r²SCAN run on NaVTeO6 [P3] finished: cell volume (Z = 1) = 113.9 Å³
HSE12s run on Ti4Ru2NiAl9 [P4mm] finished: unit cell volume (16 atoms) = 234.1 Å³